| crystal | case | method | HSE06 band gap of the underlying bands, including spin–orbit coupling [eV] |
|---|---|---|---|
| corundum-type Mg4Ta2O9 | temperature: 300, bands: hse06, carriers: holes, doping: 19 | r2SCAN's bands fitted to HSE06's (with spin-orbit coupling) | 5.91 |